Crystal & Symmetry & System & Functional & Remark & Formation energy (E$_F$ = E$_g$/2) [eV] \\
\hline
monoclinic Na$_5$Hf$_2$F$_{13}$ & C2/m & vacant Na site (Va$_\text{Na}$), most favourable growth environment for this defect, position 4i, (x, y, z) = (0.16, 0, 0.43) & r2SCAN with HSE06 band edges & further charges may be stable & -0.91 \\
As2O5 & P41212 & Mo on As's site, site 4a at 0.1 0.1 0, in equilibrium with the phases into which the crystal would decompose & r2SCAN with HSE06 band edges & - & 0.21 \\
Aurivillius-phase SrBi2Ta2O9 & Cmc21 & Bi on Ta's site, in the growth that favours it most & r2SCAN with HSE06 band edges & - & 1.12 \\
orthorhombic SrCaZnP$_2$ & Cmc2$_1$ & Cr substituting for Zn (Cr$_\text{Zn}$), Δμ at the growth limit of lowest defect ΔH$_f$ & r2SCAN with HSE06 band edges & - & 0.47 \\
hexagonal delafossite YCuO$_2$ & - & vacant Cu site (Va$_\text{Cu}$), Δμ at the growth limit of lowest defect ΔH$_f$ & r2SCAN with HSE06 band edges & further charges may be stable & 0.51 \\
orthorhombic SrSnO$_3$ & Imma & O self-interstitial (O$_\text{i}$), Δμ at the growth limit of lowest defect ΔH$_f$ & r2SCAN with HSE06 band edges & further charges may be stable; The perfect crystal gains by a distortion that a defect or a carrier set off in another calculation, so it is probably unstable at 0 K, and these numbers are for the undistorted form & 2.96 \\
orthorhombic Cu$_3$SbS$_4$ & Pmn2$_1$ & S-on-Sb antisite (S$_\text{Sb}$), Δμ at the growth limit of lowest defect ΔH$_f$ & r2SCAN with HSE06 band edges & further charges may be stable & 1.13 \\
orthorhombic Sc$_2$Mo$_3$O$_{12}$ & - & O self-interstitial (O$_\text{i}$), Δμ at the growth limit of lowest defect ΔH$_f$ & r2SCAN with HSE06 band edges & - & 2.40 \\